DFT results

FeSi-type RuSi by GGA-PBEsol → unit-cell volume 103.2 Å³, number of formula units Z 4
Sr5GeP2 in P63/mmc by r²SCAN → unit cell volume 547.2 Å³, number of atoms in the cell 16
HBO2 in Cc by r2SCAN0 → volume of the conventional unit cell 109.0 Å³, number of formula units Z 4, volume per atom 6.810 Å³
Au$_{5}$Bi$_{2}$Ga$_{2}$Pd in P3m1 by PET-OMat-S (machine-learned potential) (remark: doubtful: it relaxed to a cell whose proportions differ from the given one's by over 8%) → unit cell volume (Z = 1) 227.2 Å³
CdSbAs in P3m1 by r2SCAN+D4 → unit-cell volume 73.56 Å³, number of atoms in the cell 3
Cu$_{2}$HgSe$_{4}$Sn in Amm2 by GGA-PBEsol → unit-cell volume (Z = 2) 389.9 Å³, volume per atom 24.37 Å³
PbSi2Ge3 in Cm by GGA-PBE → cell volume (12 atoms) 303.4 Å³
Al$_{6}$CuNiTi$_{4}$ in P-3m1 by EAM (force field) (remark: doubtful: it relaxed to a cell whose proportions differ from the given one's by over 8%) → cell volume (12 atoms) 192.4 Å³, volume per atom 16.03 Å³
Cd$_{3}$MgTe$_{4}$ in P-43m by r2SCAN+rVV10 → volume of the unit cell 274.2 Å³, number of formula units Z 1
N$_{3}$Nb$_{8}$Zr$_{4}$ in P4/mmm by r²SCAN → unit cell volume 240.8 Å³, number of formula units Z 1, volume per atom 16.05 Å³
BaCu$_{2}$LaZn$_{2}$ in P-3m1 by r²SCAN → cell volume V 143.6 Å³, number of formula units Z 1
GaLaPd$_{4}$ in Cmmm by r²SCAN → unit cell volume 217.8 Å³, number of atoms in the cell 12, volume per atom 18.15 Å³
La11Au12GaBi16 in P2 by HSEsol → cell volume V (40 atoms) 1069 Å³
vacancy-ordered double perovskite Br$_{6}$Cs$_{2}$Zr in Fm-3m by optB88-vdW → volume of the unit cell (36 atoms) 1284 Å³
OSn in Fm-3m by GGA-PBEsol → unit cell volume (Z = 4) 127.6 Å³
Tl2CdGeBr6 in R3 by r2SCAN+rVV10 → unit cell volume (hexagonal axes) 938.4 Å³, number of formula units Z 3, volume per atom 31.28 Å³
AlGaNSb in Pmm2 by PET-OMAD-S (machine-learned potential) → cell volume (Z = 1) 72.88 Å³
HoKSe2 in R-3m by r²SCAN → unit cell volume (hexagonal axes, Z = 3) 345.8 Å³
Cu$_{4}$MgSc in F-43m by OFR2 → unit cell volume (Z = 4) 338.6 Å³
CaLa2Pt2PdSn3 in Amm2 by GGA-PBEsol → conventional cell volume 406.8 Å³, number of formula units Z 2
PPdSr in I4$_{1}$md by HSE12 → unit-cell volume (Z = 4) 258.5 Å³
KHf2N3 in P-3m1 by GGA-PBEsol → unit-cell volume (6 atoms) 82.00 Å³, volume per atom 13.67 Å³
KLuO$_{2}$ in R-3m by r²SCAN → cell volume (hexagonal axes, Z = 3) 183.8 Å³, volume per atom 15.32 Å³
CdPSbZn$_{2}$ in P4mm by LDA → cell volume V 105.8 Å³, number of atoms in the cell 5